{"formula": "LaYMn₂Si₄", "sg": "Pm, no. 6", "xc": "r2SCAN meta-GGA", "B_0 [GPa]": 91}
{"formula": "KMoO3", "sg": "Pm-3m", "xc": "r2SCAN meta-GGA", "B_0 [GPa]": 209}
{"formula": "BaAg₂O₂", "sg": "I4₁/amd, no. 141", "xc": "r2SCAN meta-GGA", "B_0 [GPa]": 67}
{"formula": "ZnSiPSb", "sg": "Cc", "case": "on the lattice of ZnSiPAs", "xc": "DFT (PBEsol)", "B_0 [GPa]": 118}
{"formula": "C₂₂H₂₄N₂O₆S", "sg": "P1, no. 1", "xc": "r2SCAN+rVV10", "B_0 [GPa]": 12}
{"formula": "CrCoRuGe", "sg": "F4̄3m, no. 216", "xc": "r2SCAN meta-GGA", "B_0 [GPa]": 225}
{"formula": "Al2VSe4", "sg": "P-3m1", "xc": "r2SCAN+rVV10", "B_0 [GPa]": 37}
{"formula": "Sr4As", "sg": "Pm-3m", "xc": "HSE06 hybrid DFT", "B_0 [GPa]": 21}